When La8Cu2Zn in No. 12 is calculated with r2SCAN meta-GGA, the ħω_p is 2.76 eV, the Fermi velocity v_F (rms) is 3.03 ×10⁵ m/s, the figure of merit ρ_0λ is 20.9 ×10⁻¹⁶ Ω m², the ħω_p,min is 2.59 eV, the largest intraband plasma frequency is 2.92 eV and the figure of merit ρλ along the optimal transport axis is 18.2 ×10⁻¹⁶ Ω m².
When Y3Pd8Zn in No. 160 is calculated with r2SCAN meta-GGA, the ħω_p is 3.13 eV, the Fermi velocity v_F (rms) is 4.27 ×10⁵ m/s, the figure of merit ρ_0λ is 22.6 ×10⁻¹⁶ Ω m², the ħω_p,min is 3.08 eV, the largest intraband plasma frequency is 3.16 eV and the figure of merit ρλ along the optimal transport axis is 22.3 ×10⁻¹⁶ Ω m².
When Sc5In6 in No. 71 is calculated with r2SCAN meta-GGA, the ħω_p is 3.01 eV, the Fermi velocity v_F (rms) is 3.66 ×10⁵ m/s, the figure of merit ρ_0λ is 22.5 ×10⁻¹⁶ Ω m², the ħω_p,min is 2.61 eV, the largest intraband plasma frequency is 3.34 eV and the figure of merit ρλ along the optimal transport axis is 18.3 ×10⁻¹⁶ Ω m².
We ran r2SCAN+rVV10 on Ag2BiSbTe4 in I-4m2 and found that its ħω_p is 2.21 eV, its Fermi velocity v_F (rms) is 4.92 ×10⁵ m/s, its figure of merit ρ_0λ is 55.6 ×10⁻¹⁶ Ω m², its ħω_p,min is 1.43 eV, its largest intraband plasma frequency is 2.51 eV and its figure of merit ρλ along the optimal transport axis is 45.1 ×10⁻¹⁶ Ω m².
When Pd5Ge in No. 12 is calculated with r2SCAN meta-GGA, the ħω_p is 5.20 eV, the Fermi velocity v_F (rms) is 5.30 ×10⁵ m/s, the figure of merit ρ_0λ is 10.3 ×10⁻¹⁶ Ω m², the ħω_p,min is 4.53 eV, the largest intraband plasma frequency is 5.53 eV and the figure of merit ρλ along the optimal transport axis is 8.35 ×10⁻¹⁶ Ω m².
We ran r2SCAN+rVV10 on La4S3 in R-3m and found that its ħω_p is 2.50 eV, its Fermi velocity v_F (rms) is 3.95 ×10⁵ m/s, its figure of merit ρ_0λ is 34.1 ×10⁻¹⁶ Ω m², its ħω_p,min is 0.87 eV, its largest intraband plasma frequency is 3.00 eV and its figure of merit ρλ along the optimal transport axis is 24.1 ×10⁻¹⁶ Ω m².
When Y3ZnC in No. 221 is calculated with r2SCAN meta-GGA, the ħω_p is 2.00 eV, the Fermi velocity v_F (rms) is 2.93 ×10⁵ m/s, the figure of merit ρ_0λ is 38.6 ×10⁻¹⁶ Ω m² and the spin polarization of the current is -89 %.
We ran r2SCAN meta-GGA on Y3RuGe2 in No. 62 and found that its ħω_p is 1.48 eV, its Fermi velocity v_F (rms) is 1.77 ×10⁵ m/s, its figure of merit ρ_0λ is 45.6 ×10⁻¹⁶ Ω m², its ħω_p,min is 0.80 eV, its largest intraband plasma frequency is 2.26 eV and its figure of merit ρλ along the optimal transport axis is 21.1 ×10⁻¹⁶ Ω m².
We ran r2SCAN+rVV10 on Tl3U3ZrS8 in No. 166 and found that its ħω_p is 0.89 eV, its Fermi velocity v_F (rms) is 2.27 ×10⁵ m/s, its figure of merit ρ_0λ is 164 ×10⁻¹⁶ Ω m², its ħω_p,min is 0.16 eV, its largest intraband plasma frequency is 1.08 eV and its figure of merit ρλ along the optimal transport axis is 113 ×10⁻¹⁶ Ω m².
When SrPtGa2 in No. 63 is calculated with r2SCAN meta-GGA, the ħω_p is 4.37 eV, the Fermi velocity v_F (rms) is 6.14 ×10⁵ m/s, the figure of merit ρ_0λ is 16.6 ×10⁻¹⁶ Ω m², the ħω_p,min is 3.69 eV, the largest intraband plasma frequency is 4.88 eV and the figure of merit ρλ along the optimal transport axis is 13.4 ×10⁻¹⁶ Ω m².
We ran r2SCAN meta-GGA on Pd3Au3Al2 in No. 189 and found that its ħω_p is 6.18 eV, its Fermi velocity v_F (rms) is 7.59 ×10⁵ m/s, its figure of merit ρ_0λ is 10.6 ×10⁻¹⁶ Ω m², its ħω_p,min is 5.96 eV, its largest intraband plasma frequency is 6.29 eV and its figure of merit ρλ along the optimal transport axis is 9.43 ×10⁻¹⁶ Ω m².
We ran r2SCAN meta-GGA on YAuZn in No. 62 and found that its ħω_p is 3.98 eV, its Fermi velocity v_F (rms) is 4.43 ×10⁵ m/s, its figure of merit ρ_0λ is 15.0 ×10⁻¹⁶ Ω m², its ħω_p,min is 3.24 eV, its largest intraband plasma frequency is 4.56 eV and its figure of merit ρλ along the optimal transport axis is 11.8 ×10⁻¹⁶ Ω m².
We ran r2SCAN meta-GGA on Bi5Sb2O12 in C2/m and found that its ħω_p is 1.69 eV, its Fermi velocity v_F (rms) is 4.57 ×10⁵ m/s, its figure of merit ρ_0λ is 80.0 ×10⁻¹⁶ Ω m², its ħω_p,min is 0.86 eV, its largest intraband plasma frequency is 2.52 eV and its figure of merit ρλ along the optimal transport axis is 37.6 ×10⁻¹⁶ Ω m².
We ran r2SCAN meta-GGA on Hf3Pd2Zn4 in No. 12 and found that its ħω_p is 4.04 eV, its Fermi velocity v_F (rms) is 4.54 ×10⁵ m/s, its figure of merit ρ_0λ is 14.8 ×10⁻¹⁶ Ω m², its ħω_p,min is 3.28 eV, its largest intraband plasma frequency is 5.23 eV and its figure of merit ρλ along the optimal transport axis is 9.20 ×10⁻¹⁶ Ω m².
When Sr3IrGa3 in No. 12 is calculated with r2SCAN meta-GGA, the ħω_p is 2.61 eV, the Fermi velocity v_F (rms) is 2.97 ×10⁵ m/s, the figure of merit ρ_0λ is 24.6 ×10⁻¹⁶ Ω m², the ħω_p,min is 1.27 eV, the largest intraband plasma frequency is 3.68 eV and the figure of merit ρλ along the optimal transport axis is 13.1 ×10⁻¹⁶ Ω m².
We ran r2SCAN meta-GGA on CaMg2Cu2Ge2 in No. 166 and found that its ħω_p is 3.77 eV, its Fermi velocity v_F (rms) is 7.04 ×10⁵ m/s, its figure of merit ρ_0λ is 24.7 ×10⁻¹⁶ Ω m², its ħω_p,min is 3.04 eV, its largest intraband plasma frequency is 4.08 eV and its figure of merit ρλ along the optimal transport axis is 21.5 ×10⁻¹⁶ Ω m².
We ran r2SCAN meta-GGA on Fe5B2As in No. 140 and found that its ħω_p is 2.32 eV, its Fermi velocity v_F (rms) is 2.21 ×10⁵ m/s, its figure of merit ρ_0λ is 22.2 ×10⁻¹⁶ Ω m², its ħω_p,min is 1.71 eV, its largest intraband plasma frequency is 2.58 eV and its figure of merit ρλ along the optimal transport axis is 18.7 ×10⁻¹⁶ Ω m².
We ran r2SCAN meta-GGA on La4Rh2Ag5 in No. 10 and found that its ħω_p is 2.48 eV, its Fermi velocity v_F (rms) is 3.46 ×10⁵ m/s, its figure of merit ρ_0λ is 30.1 ×10⁻¹⁶ Ω m², its ħω_p,min is 2.09 eV, its largest intraband plasma frequency is 2.83 eV and its figure of merit ρλ along the optimal transport axis is 24.5 ×10⁻¹⁶ Ω m².
When La6Ag2ON in No. 14 is calculated with r2SCAN+rVV10, the ħω_p is 1.95 eV, the Fermi velocity v_F (rms) is 2.34 ×10⁵ m/s, the figure of merit ρ_0λ is 33.2 ×10⁻¹⁶ Ω m², the ħω_p,min is 1.89 eV, the largest intraband plasma frequency is 1.99 eV and the figure of merit ρλ along the optimal transport axis is 31.7 ×10⁻¹⁶ Ω m².
We ran r2SCAN meta-GGA on La2Zn3Ga4Al in No. 115 and found that its ħω_p is 3.93 eV, its Fermi velocity v_F (rms) is 6.69 ×10⁵ m/s, its figure of merit ρ_0λ is 24.2 ×10⁻¹⁶ Ω m², its ħω_p,min is 2.37 eV, its largest intraband plasma frequency is 4.51 eV and its figure of merit ρλ along the optimal transport axis is 19.5 ×10⁻¹⁶ Ω m².
We ran r2SCAN meta-GGA on TaPt12Al3 in No. 123 and found that its ħω_p is 2.88 eV, its Fermi velocity v_F (rms) is 3.28 ×10⁵ m/s, its figure of merit ρ_0λ is 21.7 ×10⁻¹⁶ Ω m², its ħω_p,min is 2.54 eV, its largest intraband plasma frequency is 3.04 eV and its figure of merit ρλ along the optimal transport axis is 19.3 ×10⁻¹⁶ Ω m².
We ran r2SCAN meta-GGA on Sc6Pt5Al in No. 10 and found that its ħω_p is 4.59 eV, its Fermi velocity v_F (rms) is 5.00 ×10⁵ m/s, its figure of merit ρ_0λ is 12.5 ×10⁻¹⁶ Ω m², its ħω_p,min is 4.32 eV, its largest intraband plasma frequency is 4.72 eV and its figure of merit ρλ along the optimal transport axis is 11.7 ×10⁻¹⁶ Ω m².
When LaIrAsO in No. 129 is calculated with r2SCAN meta-GGA, the ħω_p is 3.21 eV, the Fermi velocity v_F (rms) is 5.05 ×10⁵ m/s, the figure of merit ρ_0λ is 24.2 ×10⁻¹⁶ Ω m², the ħω_p,min is 0.71 eV, the largest intraband plasma frequency is 3.91 eV and the figure of merit ρλ along the optimal transport axis is 16.5 ×10⁻¹⁶ Ω m².
We ran r2SCAN+rVV10 on Sr4AlSb4 in P42/nmc and found that its ħω_p is 1.72 eV, its Fermi velocity v_F (rms) is 2.69 ×10⁵ m/s, its figure of merit ρ_0λ is 48.9 ×10⁻¹⁶ Ω m², its ħω_p,min is 1.63 eV, its largest intraband plasma frequency is 1.76 eV and its figure of merit ρλ along the optimal transport axis is 46.4 ×10⁻¹⁶ Ω m².
When FeNiAs in No. 6 is calculated with r2SCAN meta-GGA, the ħω_p is 1.01 eV, the Fermi velocity v_F (rms) is 1.40 ×10⁵ m/s, the figure of merit ρ_0λ is 75.4 ×10⁻¹⁶ Ω m², the ħω_p,min is 0.88 eV, the largest intraband plasma frequency is 1.12 eV and the figure of merit ρλ along the optimal transport axis is 64.5 ×10⁻¹⁶ Ω m².
When Ni2ZrGa in No. 194 is calculated with r2SCAN meta-GGA, the ħω_p is 4.43 eV, the Fermi velocity v_F (rms) is 4.12 ×10⁵ m/s, the figure of merit ρ_0λ is 11.0 ×10⁻¹⁶ Ω m², the ħω_p,min is 3.74 eV, the largest intraband plasma frequency is 4.74 eV and the figure of merit ρλ along the optimal transport axis is 9.78 ×10⁻¹⁶ Ω m².
We ran r2SCAN meta-GGA on TaMnRuIr in F-43m and found that its ħω_p is 3.03 eV, its Fermi velocity v_F (rms) is 6.61 ×10⁵ m/s, its figure of merit ρ_0λ is 37.1 ×10⁻¹⁶ Ω m² and its spin polarization of the current is 7 %.
We ran r2SCAN meta-GGA on La2FeAuC in No. 123 and found that its ħω_p is 2.52 eV, its Fermi velocity v_F (rms) is 3.13 ×10⁵ m/s, its figure of merit ρ_0λ is 27.8 ×10⁻¹⁶ Ω m², its ħω_p,min is 2.48 eV, its largest intraband plasma frequency is 2.54 eV and its figure of merit ρλ along the optimal transport axis is 27.2 ×10⁻¹⁶ Ω m².
We ran r2SCAN meta-GGA on Co2VGe in P63/mmc and found that its ħω_p is 2.41 eV, its Fermi velocity v_F (rms) is 2.48 ×10⁵ m/s, its figure of merit ρ_0λ is 22.6 ×10⁻¹⁶ Ω m², its ħω_p,min is 1.65 eV, its largest intraband plasma frequency is 2.71 eV and its figure of merit ρλ along the optimal transport axis is 17.4 ×10⁻¹⁶ Ω m².
When NiPdCu3 in P-1 is calculated with r2SCAN meta-GGA, the ħω_p is 4.13 eV, the Fermi velocity v_F (rms) is 4.09 ×10⁵ m/s, the figure of merit ρ_0λ is 13.4 ×10⁻¹⁶ Ω m², the ħω_p,min is 3.33 eV, the largest intraband plasma frequency is 4.83 eV and the figure of merit ρλ along the optimal transport axis is 10.5 ×10⁻¹⁶ Ω m².
When Fe3Ge in No. 59 is calculated with r2SCAN meta-GGA, the ħω_p is 5.05 eV, the Fermi velocity v_F (rms) is 5.14 ×10⁵ m/s, the figure of merit ρ_0λ is 12.2 ×10⁻¹⁶ Ω m², the ħω_p,min is 4.58 eV, the largest intraband plasma frequency is 5.68 eV and the figure of merit ρλ along the optimal transport axis is 10.4 ×10⁻¹⁶ Ω m².
When Y3Au5 in P-62m is calculated with r2SCAN meta-GGA, the ħω_p is 3.65 eV, the Fermi velocity v_F (rms) is 4.95 ×10⁵ m/s, the figure of merit ρ_0λ is 19.9 ×10⁻¹⁶ Ω m², the ħω_p,min is 3.34 eV, the largest intraband plasma frequency is 4.21 eV and the figure of merit ρλ along the optimal transport axis is 14.3 ×10⁻¹⁶ Ω m².